We ran r2SCAN on ordered Hf0.5Ti0.5Pd2Al (No. 187) and found that its shear modulus μ is 49.5 GPa, its Young's modulus E is 135 GPa, its Poisson coefficient is 0.36, its ρ is 8.99 g/cm3, its hydrostatic bulk modulus is 164 GPa and its universal anisotropy index A^U is 0.65.

When the Hg0.0625Cd0.1875Mg0.75Se/Cd0.5625Mg0.4375S0.9375Te0.0625 heterojunction (substrate: InP(001)) is calculated with HSE06 + SOC, the conduction band offset (Cd0.5625Mg0.4375S0.9375Te0.0625 relative to Hg0.0625Cd0.1875Mg0.75Se) is -0.151 eV, the valence band offset (Hg0.0625Cd0.1875Mg0.75Se relative to Cd0.5625Mg0.4375S0.9375Te0.0625) is 0.069 eV, the calculated bandgap of Hg0.0625Cd0.1875Mg0.75Se is 2.605 eV and the calculated bandgap of Cd0.5625Mg0.4375S0.9375Te0.0625 is 2.523 eV.

We ran r²SCAN+U on the CaCrF6(0001) surface (No. 148) (a half-occupied layer of Ca termination above 3 F) and found that its E − E_VBM of occupied surface states is 0.65 eV and its scalar surface stress ½ Tr f (positive if tensile) is -0.3 N/m.

When CoGa3Y (No. 221) is calculated with r2SCAN, the Fermi-level DOS projected onto Y 4d orbitals (per eV per Y atom) is 0.26, the Fermi-level DOS projected onto Co 3d orbitals (per eV per Co atom) is 0.83, the Fermi-level DOS projected onto Ga 4s orbitals (per eV per Ga atom) is 0.041 and the Fermi-level DOS projected onto Ga 4p orbitals (per eV per Ga atom) is 0.14.

We ran r2SCAN on Ag2HfS2Se (No. 12) (+1% uniaxial strain along [010]) and found that its volume is 22.8 A^3/atom.

We ran HSE06 on Ti2ON2 (P1) and found that its calculated minimum direct energy gap is 2.02 eV and its calculated E_gap with SO coupling is 2.02 eV.

We ran r2SCAN on Co15Ni4V (No. 123) and found that its vanadium electric field gradient (Vzz) is -0.66 ×10²¹ V/m², its asymmetry parameter of the electric field gradient at V is 0.00, its absolute value of the nuclear quadrupole coupling constant of vanadium is 0.825 MHz and its highest nuclear quadrupole resonance frequency of vanadium is 0.177 MHz.

When the Ag8Ba(150) surface (No. 63) is calculated with r2SCAN, the surface energy γ is 0.75 J/m^2.

When Fr2BaSrF6 (Fm-3m) is calculated with r2SCAN, the volume is 23.9 A^3/atom.

When Re/InGaAs2(110) is calculated with r2SCAN, the interfacial energy is 1.30 J/m^2.

We ran r²SCAN and HSE06 on AuGd3O6 (No. 2) and found that its high-frequency dielectric constant is 4.45, its ionic permittivity is 11.9, its refractive index (RI) is 2.11, its optical anisotropy Δn is 0.277, its reflectance in the transparent region below the gap is 0.127 and its electronic polarizability is 18.0 Å³ per formula unit.

When monolayer PtSe2 on Y(0001) is calculated with r²SCAN+rVV10, the rigid work of separation is 2.994 J/m^2, the sheet-to-surface distance is 1.905 Å, the WF of the contact is 3.315 eV and the vacuum level shift on adding the 2D layer is 1.528 eV.